With r2SCAN, we obtain for Zr<sub>2</sub>NH<sub>2</sub> in P-3m1 a quadrupole coupling size (N) of 0.171 MHz, a highest NQR line (N) of 0.128 MHz, a field gradient Vzz (H) of 0.05 ×10²¹ V/m², a field gradient's asymmetry (H) of 0.00, a quadrupole coupling size (H) of 0.0032 MHz and a highest NQR line (H) of 0.0024 MHz.
With r2SCAN, we obtain for SnCuLa<sub>3</sub>S<sub>7</sub> in P6<sub>3</sub> a quadrupole coupling size (Cu) of 42.1 MHz, a highest NQR line (Cu) of 21.1 MHz, a field gradient Vzz (Sn) of -3.29 ×10²¹ V/m² and a field gradient's asymmetry (Sn) of 0.00.
Calculations on Rb2KOBr in P4/mmm with r2SCAN+rVV10 yield a quadrupole coupling size (K) of 15.5 MHz, a highest NQR line (K) of 7.73 MHz, a field gradient Vzz (O) of 0.47 ×10²¹ V/m², a field gradient's asymmetry (O) of 0.00, a quadrupole coupling size (O) of 0.288 MHz and a highest NQR line (O) of 0.086 MHz.
With r2SCAN, we obtain for Ag<sub>2</sub>MgSc in P4/mmm a quadrupole coupling size (Mg) of 2.44 MHz, a highest NQR line (Mg) of 0.733 MHz, a field gradient Vzz (Ag) of -0.45 ×10²¹ V/m² and a field gradient's asymmetry (Ag) of 0.00.
Calculations on In<sub>2</sub>NiSc<sub>5</sub> in Pbam with r2SCAN yield a quadrupole coupling size (In) of 205 MHz and a highest NQR line (In) of 34.1 MHz.
Calculations on SrGaAl in P4/nmm with r2SCAN yield a quadrupole coupling size (Ga) of 0.954 MHz, a highest NQR line (Ga) of 0.477 MHz, a field gradient Vzz (Al) of -1.63 ×10²¹ V/m², a field gradient's asymmetry (Al) of 0.00, a quadrupole coupling size (Al) of 5.78 MHz and a highest NQR line (Al) of 1.73 MHz.
With r2SCAN, we obtain for GaCo<sub>2</sub>Zr<sub>2</sub> in C2/c a quadrupole coupling size (Co) of 22.6 MHz, a highest NQR line (Co) of 4.62 MHz, a field gradient Vzz (Ga) of -5.25 ×10²¹ V/m², a field gradient's asymmetry (Ga) of 0.20, a quadrupole coupling size (Ga) of 21.7 MHz and a highest NQR line (Ga) of 10.9 MHz.
Calculations on HgCaCsBr<sub>5</sub> in C2/c with r2SCAN+rVV10 yield a quadrupole coupling size (Ca) of 2.36 MHz and a highest NQR line (Ca) of 0.500 MHz.
With r2SCAN, we obtain for VIrCaO<sub>6</sub> in C2/c a quadrupole coupling size (V) of 4.92 MHz and a highest NQR line (V) of 0.995 MHz.
Calculations on orthorhombic NiLi<sub>2</sub>O<sub>2</sub> with r2SCAN+U yield a quadrupole coupling size (Ni) of 85.1 MHz, a highest NQR line (Ni) of 42.6 MHz, a field gradient Vzz (O) of -5.88 ×10²¹ V/m², a field gradient's asymmetry (O) of 0.43, a quadrupole coupling size (O) of 3.64 MHz and a highest NQR line (O) of 1.06 MHz.
With r2SCAN, we obtain for AlNi<sub>4</sub>La<sub>2</sub>Si<sub>3</sub> in P-4m2 a quadrupole coupling size (Al) of 5.84 MHz and a highest NQR line (Al) of 1.75 MHz.
With r2SCAN, we obtain for NiLuGe<sub>2</sub> in Cmcm a quadrupole coupling size (Ni) of 5.67 MHz and a highest NQR line (Ni) of 3.02 MHz.
With r2SCAN, we obtain for SrAl2Ge2 in I4/mmm a quadrupole coupling size (Al) of 0.966 MHz, a highest NQR line (Al) of 0.290 MHz, a field gradient Vzz (Ge) of 2.04 ×10²¹ V/m², a field gradient's asymmetry (Ge) of 0.00, a quadrupole coupling size (Ge) of 9.66 MHz and a highest NQR line (Ge) of 1.61 MHz.
Calculations on CoNi<sub>2</sub>Li<sub>3</sub>O<sub>6</sub> in C2/m with r2SCAN+U yield a quadrupole coupling size (Co) of 40.4 MHz and a highest NQR line (Co) of 8.59 MHz.
With r2SCAN, we obtain for GaIn<sub>4</sub>Ba in Cmcm a quadrupole coupling size (Ga) of 8.81 MHz and a highest NQR line (Ga) of 4.75 MHz.
With r2SCAN, we obtain for MoB<sub>2</sub>O<sub>6</sub> in Ibam a quadrupole coupling size (B) of 1.34 MHz and a highest NQR line (B) of 0.698 MHz.
With r2SCAN, we obtain for Cs2BaPa2O7 in I4/mmm a quadrupole coupling size (Ba) of 7.33 MHz, a highest NQR line (Ba) of 3.66 MHz, a field gradient Vzz (Pa) of -0.97 ×10²¹ V/m² and a field gradient's asymmetry (Pa) of 0.00.
With r2SCAN+rVV10, we obtain for HfBiSe in C2/m a quadrupole coupling size (Hf) of 925 MHz, a highest NQR line (Hf) of 198 MHz, a field gradient Vzz (Se) of 3.42 ×10²¹ V/m² and a field gradient's asymmetry (Se) of 0.92.
Calculations on NiK<sub>2</sub>F<sub>5</sub> in P4/mmm with r2SCAN+U yield a quadrupole coupling size (Ni) of 42.0 MHz and a highest NQR line (Ni) of 21.0 MHz.
Calculations on Ge<sub>2</sub>VO<sub>6</sub> in C2/c with r2SCAN+U yield a quadrupole coupling size (V) of 9.86 MHz and a highest NQR line (V) of 2.06 MHz.
With r2SCAN, we obtain for IrMnHf<sub>2</sub> in P4/mmm a quadrupole coupling size (Mn) of 22.9 MHz and a highest NQR line (Mn) of 6.86 MHz.
Calculations on Mo<sub>2</sub>NaK<sub>3</sub>O<sub>8</sub> in C2/c with r2SCAN yield a quadrupole coupling size (Mo) of 2.77 MHz and a highest NQR line (Mo) of 0.737 MHz.
With r2SCAN, we obtain for Ru2CuAl3 in Cmmm a quadrupole coupling size (Cu) of 25.5 MHz and a highest NQR line (Cu) of 12.8 MHz.
With r2SCAN, we obtain for ZnPd<sub>7</sub>Ca<sub>2</sub>P<sub>3</sub> in I-4m2 a quadrupole coupling size (Zn) of 0.760 MHz and a highest NQR line (Zn) of 0.228 MHz.